Computed values

Formula & Space group & Functional & Result \\
\hline
SrPd2Ge2 & I4/mmm & phonons alone in PBEsol, at 300 K & electron mean free path λ (300 K) 4.3 nm \\
La3CuO5 & P3m1 & r2SCAN & theoretical E$_{gap}$ 0.00 eV \\
Zn$_4$Mg$_2$Se$_3$Te$_3$ & P3m1 & PBEsol & bulk elastic modulus 50 GPa \\
eta-TiNi3 & P63/mmc & r2SCAN & modulus of rigidity 108 GPa; Young's modulus E 277 GPa; Poisson's coefficient ν 0.28; crystal density 8.17 g/cc; bulk modulus 214 GPa; universal anisotropy index A^U 0.11 \\